According to DFT (r2SCAN), Pr₂VO₈As (I4̄m2) (remark: 4f moments left out) has a net magnetic moment of 0.00 μB per formula unit.

According to SCAN, Mo3W3CoIr (R3) (remark: another spin order may be lower) has a net magnetic moment of 2.67 μB per formula unit.

At the r2SCAN+rVV10 level, CuBiAg₂Se₄ (I4̄) shows a net magnetic moment of 0.00 μB per formula unit.

According to DFT (r2SCAN), TaCu₄O₄ (P2/c) has a net magnetic moment of 0.00 μB per formula unit.

According to DFT (r2SCAN), TiTl₂S₃ (P2₁/m) has a net magnetic moment of 0.00 μB per formula unit.

At the DFT (r2SCAN) level, Al6Ge5 (R-3c) shows a net magnetic moment of 0.00 μB per formula unit.

According to r2SCAN+rVV10, NiTa₂S₆ (Cc) has a net magnetic moment of 0.00 μB per formula unit.

At the DFT (r2SCAN) level, HoRuGa3 (Pm-3m) (remark: 4f moments left out) shows a net magnetic moment of 0.00 μB per formula unit.

At the DFT (r2SCAN) level, SrH₂BrF₈ (P1̄) shows a net magnetic moment of 0.00 μB per formula unit.

According to DFT (r2SCAN), TiMgCs₃Br₉ (P6₃22) has a net magnetic moment of 0.00 μB per formula unit.

At the DFT (r2SCAN) level, NiSi₂P₃ (I4̄m2) shows a net magnetic moment of 0.00 μB per formula unit.

According to r2SCAN+rVV10, Mg₆Sc₆CsB₁₈ (P6̄2m) has a net magnetic moment of 0.00 μB per formula unit.

At the r2SCAN+rVV10 level, Ti₃HfMg₄N₈ (P2/m) shows a net magnetic moment of 0.00 μB per formula unit.

At the DFT (r2SCAN) level, Cr₃SiB₄ (Pmmm) shows a net magnetic moment of 0.00 μB per formula unit.

At the DFT (PBE) level, LaLu2BiO6 (Pmn21) shows a net magnetic moment of 0.00 μB per formula unit.

At the r2SCAN+rVV10 level, FeK₂Se₂ (Ibam) shows a net magnetic moment of 0.00 μB per formula unit.